Compound & Symmetry & Method & Remark & Magnetic moment [μB/formula unit] \\
\hline
PbMn$_{8}$Si$_{15}$O$_{40}$ & No. 2 & r2SCAN+U & the magnetic order is undecided & 0.00 \\
TaMnFe & No. 63 & r²SCAN & - & 0.00 \\
Fe$_{2}$CoNi & No. 123 & r²SCAN & - & 8.43 \\
BeGeSb$_{2}$ & No. 122 & r²SCAN & - & 0.00 \\
LiZn$_{2}$Al$_{2}$AsS$_{4}$ & No. 5 & r²SCAN & - & 0.00 \\
Ti$_{4}$N & No. 65 & r²SCAN & - & 0.00 \\
LaPCl & C2/m & r2SCAN+rVV10 & - & 0.00 \\
Cu$_{4}$Fe$_{2}$SiGeS$_{8}$ & No. 6 & BEEF-vdW & another spin order may be lower & 8.0 \\
Tl$_{2}$CuTaSe$_{4}$ & No. 70 & r2SCAN+rVV10 & - & 0.00 \\
NbFe$_{6}$Ge$_{4}$Si$_{2}$ & No. 191 & HSE12s & - & 0.00 \\
LaRhGa$_{4}$ & No. 51 & r2SCAN+rVV10 & - & 0.00 \\
NiMnS$_{2}$ & No. 187 & r2SCAN+rVV10 & - & 0.00 \\